Computed values

[r2SCAN + SOC] Th₃P₄ (space group I-43d, #220), electron transport (remark: The undoped crystal's own electrons and holes change the coefficient by 10 μV/K or more up to 10¹⁹ per cm³ at 600 K and up to 10¹⁹ at 900 K, and the second set's often at heavier doping and lower temperature too. Those values hang on the gap, and on giving electrons and holes the same relaxation time. r2SCAN usually makes a gap too narrow. HSE06 gives these bands a gap of 0.55 eV): maximum PF/τ at 600 K with a Seebeck coefficient of at least 100 μV/K in magnitude = 12 ×10¹⁰ W/(m K² s), maximum PF/τ at 900 K with a Seebeck coefficient of at least 100 μV/K in magnitude = 26 ×10¹⁰ W/(m K² s)
[r2SCAN] SrMg₂MnSe₄ (space group Cmcm, #63) (remark: has imaginary modes; without LO-TO splitting): ω_max(Γ) = 276 cm⁻¹
[r2SCAN] monoclinic SrAl₂O₄ (remark: signs depend on the cell's orientation): r41 = 0.11 pm/V, r63 = -0.03 pm/V
[r2SCAN] SrCoC (space group P21/c): electronic DOS at the Fermi energy = 0.13 per eV per atom
[r2SCAN+rVV10] C₂₈H₁₆N₁₀NiS₄ (space group I-4, #82): average volume per atom = 11.4 Å³ per atom
[r2SCAN+U] SrMnF6 (space group P-31c): Weiss temperature θW = -0.94 K
[HSE06] CaTe₂F₁₀ (space group C2/c, #15): theoretical bandgap energy = 6.78 eV
[r2SCAN] Sc₅SiSeS₄ (space group C2/m, #12): average nearest-neighbor distance around Se (CN = 4) = 2.662 Å, average nearest-neighbor distance around S (CN = 4) = 2.627 Å
[r2SCAN] La₂MnScSe₅ (space group Cmc2₁, #36): Bader partial charge averaged over La sites = 1.78 e, Bader partial charge averaged over Mn sites = 1.03 e, Bader partial charge averaged over Sc sites = 1.72 e, Bader partial charge averaged over Se sites = -1.26 e
[r2SCAN+rVV10] MgIn₂SiP₄ (space group I-4, #82): bulk modulus B0 = 75 GPa
[PBEsol] Hf₆CNO (space group P312, #149), uniaxially strained by -1.5% along [1-100]: lowest ω_opt(Γ) (< 0 if imaginary) = 92.97 cm⁻¹
[r2SCAN+rVV10] Rb₂CePaTe₄ (space group P2/m, #10): Bader partial charge averaged over Rb sites = 0.77 e, Bader partial charge averaged over Ce sites = 1.67 e, Bader partial charge averaged over Pa sites = 1.81 e, Bader partial charge averaged over Te sites = -1.26 e
[r2SCAN] SrRuSi₂ (space group P2₁/m, #11): plasma frequency = 3.67 eV, √⟨v_F²⟩ = 5.12 ×10⁵ m/s, ρλ = 19.5 ×10⁻¹⁶ Ω m², ħω_p,min = 2.68 eV, maximum plasma frequency = 4.29 eV, figure of merit ρλ along the optimal transport axis = 14.9 ×10⁻¹⁶ Ω m²
[HSE06] Np₃PN₆ (space group Cmc2₁, #36): theoretical minimum direct energy gap = 1.49 eV
[r2SCAN+rVV10] CsRb2OCl (space group Amm2): energy separation between the two highest valence bands = 0.11 eV
[PBEsol] YCoNiB₂ (space group I-4m2, #119): resistivity ρ at 300 K = 19.2 μΩ·cm